DFT results

We ran PBE on Tm₂Pd₂Pb (P4/mbm) and found that its ρ is 11.40 g/cm³, its energy above the convex hull of competing phases is -44 meV per atom and its total density of states (TDOS) at EF is 0.53 per eV per atom. When B3PAsSb (P3m1) is calculated with r²SCAN0, the calculated minimum vertical band gap is 3.091 eV.